First-principles data

At the r2SCAN+U level, the random-alloy phase of BaMo0.2Sn0.8(PO4)2 [C2/m, no. 12] shows an average sphere-integrated spin moment magnitude per Mo atom of 1.11 μ_B.
According to r2SCAN+rVV10, MgCdSn2P4 [I-4, no. 82] has a bulk modulus B0 of 66 GPa.
According to r2SCAN+rVV10, cubic PbSe(111) on a rhombohedral MgAl2Se4(0001) substrate has a separation work of 0.170 J/m2, a shortest interfacial contact distance of 3.48 Å and an interface dipole potential of 0.202 eV.
According to r2SCAN+rVV10, Rb4PdO2 [R-3m, no. 166] has a me* (∥ ab) of 1.1 m_0 and an electron mass parallel to the c-axis of 0.77 m_0.
At the r2SCAN+rVV10 level, Y4GaTe2S [P2/m, no. 10] shows a bulk modulus B0 of 69 GPa.
According to r2SCAN+rVV10 shifted to the HSE06 gap, Ba2AgGaSe5 [Cmc21, no. 36] has a static index of refraction (electronic only) of 2.65, an optical dielectric constant of 7.01, an index of refraction at 589 nm of 2.93, an optical anisotropy Δn in the long-wavelength limit of 0.429, a birefringence at a wavelength of 589 nm of 0.779 and a direct optical absorption onset E_onset at 1 μm⁻¹ of 1.81 eV.
According to r2SCAN+rVV10, SmAuBi2 [P4/nmm, no. 129] has a samarium 5d occupation number per atom of 2.3, an occupied Sm 5d band center relative to the Fermi level of -2.66 eV, a gold 5d occupation number per atom of 9.7, an occupied Au 5d band center relative to the Fermi level of -4.80 eV, a bismuth 6s occupation number per atom of 1.8 and an occupied Bi 6s band center relative to the Fermi level of -11.15 eV.
According to DFT (r2SCAN), Ba2CuZnO2Se2 [P3m1, no. 156] has a degree of transport spin polarisation of -58 %.
At the DFT (r2SCAN) level, V14MoAl [P4/mmm, no. 123] shows a volume of 13.5 Å³ per atom.
According to DFT (r2SCAN), In3Sc2N5 [C2/m, no. 12] has a hole effective mass (harmonic mean over directions) of 0.462 m_0.
At the r2SCAN with HSE06 band edges level, an O vacancy defect (v(O)) in trirutile ZnTa2O6 (4f site at (0.31, 0.31, 0), at the chemical potential limit giving the lowest defect formation energy) (remark: further charges may be stable) shows a formation energy (charge +2, Fermi level at VBM) of -4.39 eV, a formation energy (charge +1, Fermi level at VBM) of -0.65 eV and a formation energy (charge 0, Fermi level at VBM) of 2.30 eV.
According to DFT (r2SCAN), Mg12In3Sn [P4/mmm, no. 123] has a Drude plasma frequency of 6.84 eV, a Fermi-surface rms average of vF of 10.2 ×10⁵ m/s, a bulk resistivity × electron mean free path of 11.2 ×10⁻¹⁶ Ω m², a minimum unscreened plasma frequency of 6.42 eV, a plasma frequency along the direction where it is highest of 7.05 eV and a product of resistivity and electron mean free path along the most favourable axis of 10.6 ×10⁻¹⁶ Ω m².
According to r2SCAN+U, LiNiTc2O8 [P-3m1] has a calculated E_CBM − E_VBM in the gapped spin channel of 2.99 eV.
At the DFT (r2SCAN) level, Ti6Bi2As [P-62m, no. 189] shows a reflectivity (450 nm) of 46 %, a reflectivity (550 nm) of 47 %, a reflectivity (633 nm) of 56 % and a reflectivity (650 nm) of 57 %.
According to DFT (r2SCAN), Sr2Cu2ZrS5 [C2/m, no. 12] has an average self-force constant of Sr of 70 N/m, an average self-force constant of Cu of 72 N/m, an average self-force constant of Zr of 129 N/m and an average self-force constant of S of 116 N/m.
At the DFT (r2SCAN) level, LaYNi2P2 [P-3m1, no. 164] shows an imaginary part of the interband dielectric function at 0.5 eV of 19, an imaginary part of the interband dielectric function at 0.75 eV of 21, an imaginary part of the interband dielectric function at 1 eV of 21, an imaginary part of the interband dielectric function at 1.25 eV of 18, an imaginary part of the interband dielectric function at 1.5 eV of 18 and an imaginary part of the interband dielectric function at 2 eV of 11.